r²SCAN gives In<sub>3</sub>AuAgIrY<sub>3</sub> (space group P-6) an unscreened plasma energy of the conduction electrons of 3.62 eV, a minimum unscreened plasma energy over polarizations of 2.64 eV, a lowest volume plasmon energy E<sub>p</sub> of 12.69 eV, a −ε<sub>1</sub>/ε<sub>2</sub> at 633 nm of 0.12, a solar energy absorption of an opaque layer of 43 % and a luminous transmittance of a 10 nm thick film of 26 %.
r²SCAN predicts that Ir2SnSi (space group Pmmn) has an unscreened plasma energy of the conduction electrons of 5.49 eV, a minimum unscreened plasma energy over polarizations of 4.35 eV, a lowest volume plasmon energy E<sub>p</sub> of 20.85 eV, a −ε<sub>1</sub>/ε<sub>2</sub> at 633 nm of 0.07, a solar energy absorption of an opaque layer of 45 % and a luminous transmittance of a 10 nm thick film of 30 %.
r²SCAN predicts that Y2Ir4GaGe3 (space group P-4m2) has an unscreened plasma energy of the conduction electrons of 3.94 eV, a minimum unscreened plasma energy over polarizations of 2.88 eV, a lowest volume plasmon energy E<sub>p</sub> of 19.00 eV, a −ε<sub>1</sub>/ε<sub>2</sub> at 633 nm of 0.03, a solar energy absorption of an opaque layer of 45 % and a luminous transmittance of a 10 nm thick film of 27 %.
r²SCAN predicts that HfRhCu (space group Cmcm) has an unscreened plasma energy of the conduction electrons of 4.18 eV, a minimum unscreened plasma energy over polarizations of 3.74 eV, a lowest volume plasmon energy E<sub>p</sub> of 11.04 eV, a −ε<sub>1</sub>/ε<sub>2</sub> at 633 nm of 0.08, a solar energy absorption of an opaque layer of 40 % and a luminous transmittance of a 10 nm thick film of 26 %.
r²SCAN predicts that calcium iridium tin boride (Ca<sub>2</sub>Ir<sub>2</sub>Sn<sub>2</sub>B) (space group C2/m) has an unscreened plasma energy of the conduction electrons of 3.29 eV, a minimum unscreened plasma energy over polarizations of 1.83 eV, a lowest volume plasmon energy E<sub>p</sub> of 14.57 eV, a solar energy absorption of an opaque layer of 52 %, a luminous transmittance of a 10 nm thick film of 34 % and a spectral extent of optical hyperbolicity of 0.06 eV.
r²SCAN gives Hg (quicksilver) (space group R-3m) an unscreened plasma energy of the conduction electrons of 7.44 eV, a minimum unscreened plasma energy over polarizations of 7.00 eV, a lowest volume plasmon energy E<sub>p</sub> of 6.68 eV, an interband absorption edge of 0.83 eV, a solar energy absorption of an opaque layer of 34 % and a luminous transmittance of a 10 nm thick film of 29 %.
r²SCAN gives ZrZnGe (space group I4/mmm) an unscreened plasma energy of the conduction electrons of 4.16 eV, a minimum unscreened plasma energy over polarizations of 3.09 eV, a lowest volume plasmon energy E<sub>p</sub> of 16.76 eV, a solar energy absorption of an opaque layer of 48 %, a luminous transmittance of a 10 nm thick film of 26 % and a spectral extent of optical hyperbolicity of 0.00 eV.
r²SCAN gives TiGeSi (space group Cmcm) an unscreened plasma energy of the conduction electrons of 3.05 eV, a minimum unscreened plasma energy over polarizations of 2.00 eV, a lowest volume plasmon energy E<sub>p</sub> of 18.75 eV, a solar energy absorption of an opaque layer of 47 %, a luminous transmittance of a 10 nm thick film of 18 % and a spectral extent of optical hyperbolicity of 0.00 eV.